{"compound": "Mn", "space_group": "Im3̄m", "method": "SevenNet-l3i5 (machine-learned potential)", "remark": "not the ground state", "cell volume V [Å³]": 22.03, "number of atoms in the cell": 2}
{"compound": "YSc₃Ir₂", "space_group": "Pmc2₁", "method": "DFT-r2SCAN", "cell volume V [Å³]": 251.4, "number of formula units Z": 2}
{"compound": "NaSnF₃", "space_group": "R3̄", "method": "DFT-r2SCAN", "cell volume V (hexagonal axes, Z = 6) [Å³]": 577.5}
{"compound": "ZrTa₂Si₂", "space_group": "P4/mbm", "method": "r2SCAN+SOC", "cell volume V (10 atoms) [Å³]": 164.8}
{"compound": "kesterite Cu₂NiSnS₄", "method": "DFT-PBEsol", "cell volume V [Å³]": 294.3, "number of atoms in the cell": 16, "volume per atom [Å³]": 18.40}
{"compound": "AlTi₃Mo₂N₃", "space_group": "P4/mmm", "method": "DFT-r2SCAN", "cell volume V (9 atoms) [Å³]": 104.4}
{"compound": "LaMnFeGe₂", "space_group": "I4̄m2", "method": "DFT-r2SCAN", "cell volume V (Z = 2) [Å³]": 189.2}
{"compound": "Si₄C₃Sn", "space_group": "R3m", "method": "DFT-PBEsol", "cell volume V (hexagonal axes, 24 atoms) [Å³]": 328.1}
{"compound": "NbRh3", "space_group": "Pm-3m", "method": "PET-OMat-S (machine-learned potential)", "cell volume V (Z = 1) [Å³]": 59.25, "volume per atom [Å³]": 14.81}
{"compound": "Cd3ZnSe4", "space_group": "Amm2", "method": "DFT-PBEsol", "cell volume V [Å³]": 427.1, "number of formula units Z": 2}
{"compound": "FeCo2Pt", "space_group": "I4/mmm", "method": "DFT-r2SCAN", "cell volume V [Å³]": 99.44, "number of atoms in the cell": 8}
{"compound": "SnGe", "space_group": "P63/mmc", "method": "vdW-DF-C09", "cell volume V (4 atoms) [Å³]": 97.97, "volume per atom [Å³]": 24.49}
{"compound": "HfCoGa", "space_group": "P6̄2m", "method": "DFT-r2SCAN", "cell volume V (9 atoms) [Å³]": 135.7}
{"compound": "calcite-type ScBO₃", "method": "PET-OMat-S (machine-learned potential)", "cell volume V (hexagonal axes, Z = 6) [Å³]": 308.3, "volume per atom [Å³]": 10.28}
{"compound": "BrCl", "space_group": "Cmcm", "method": "vdW-DF", "cell volume V [Å³]": 266.4, "number of formula units Z": 4, "volume per atom [Å³]": 33.30}
{"compound": "Cu3Al", "space_group": "Pmmn", "method": "DFT-r2SCAN", "cell volume V [Å³]": 96.44, "number of formula units Z": 2, "volume per atom [Å³]": 12.05}